DFT results

Task: estimate the LDA result for TlSe-type TlInS$_2$.
Answer: volume of the conventional unit cell 382.8 Å³ and number of atoms in the cell 16

Task: estimate the PBE+D3(BJ) result for ordered WHfSe$_{3.5}$Te$_{0.5}$ (space group P3m1, #156).
Answer: volume of the conventional unit cell 269.1 Å³, number of atoms in the cell 12 and volume per atom 22.43 Å³

Q: What does AM05 give for Li$_2$LaSi$_2$ (space group P4/mmm, #123)?
A: The volume of the conventional unit cell (5 atoms) is 98.88 Å³ and the volume per atom is 19.78 Å³.

Q: What does SCAN give for rutile SnO$_2$?
A: The volume of the conventional unit cell is 72.32 Å³ and the number of atoms in the cell is 6.

Q: What does r2SCAN give for YAlPAs (space group P3m1, #156)?
A: The volume of the conventional unit cell is 215.2 Å³, the number of atoms in the cell is 8 and the volume per atom is 26.90 Å³.

Task: estimate the r²SCAN+rVV10 result for Fr$_2$K$_2$OI$_2$ (space group I4/mmm, #139).
Answer: volume of the conventional unit cell (14 atoms) 563.1 Å³

Q: What does rSCAN give for RhGa$_2$ (space group Fm$\bar{3}$m, #225)?
A: The volume of the conventional unit cell is 198.9 Å³ and the number of atoms in the cell is 12.

Task: estimate the PET-MAD-S 1.6 (machine-learned potential) result for Zr2Ti2IrCu (space group P4/mmm).
Answer: volume of the conventional unit cell (Z = 1) 104.1 Å³ and volume per atom 17.35 Å³

Q: What does r2SCAN give for BaMnAgAs2 (space group I-4m2)?
A: The volume of the conventional unit cell (Z = 2) is 238.2 Å³.

Task: estimate the HSE06 result for ordered Cd$_{0.125}$Hg$_{0.5}$Zn$_{0.375}$Te (space group R3m, #160).
Answer: volume of the conventional unit cell (hexagonal axes, 48 atoms) 1581 Å³

Q: What does PET-OMat-S (machine-learned potential) give for cubic SrCl$_2$?
A: The volume of the conventional unit cell is 349.7 Å³, the number of atoms in the cell is 12 and the volume per atom is 29.14 Å³.

Q: What does MACE-MPA-0 (machine-learned potential) give for Pb$_2$SnTiO$_6$ (space group R3m, #160)?
A: The volume of the conventional unit cell (hexagonal axes, 30 atoms) is 405.8 Å³.

Q: What does PBEsol give for SrCaSe6 (space group P-4)?
A: The volume of the conventional unit cell is 189.2 Å³ and the number of formula units Z is 1.

Q: What does r²SCAN+U give for Ni2ZrO5 (space group P21/c)?
A: The volume of the conventional unit cell is 668.8 Å³, the number of atoms in the cell is 64 and the volume per atom is 10.45 Å³.

Task: estimate the HSE06 result for InGa3P3Sb (space group P3m1).
Answer: volume of the conventional unit cell 190.0 Å³ and number of formula units Z 1

Task: estimate the r2SCAN result for YGe$_2$ (space group Cmcm, #63).
Answer: volume of the conventional unit cell (Z = 4) 257.9 Å³